DFT results

compound & symmetry & functional & result \\
\hline
rhombohedral CdAg & R$\bar{3}$m & DFT (PBE) & volume of the conventional unit cell (hexagonal axes, 6 atoms) 116.7 Å³ \\
monoclinic Al$_{2}$Te$_{5}$ & C2/m & optB86b-vdW & volume of the conventional unit cell 448.6 Å³; number of formula units Z 2; volume per atom 32.04 Å³ \\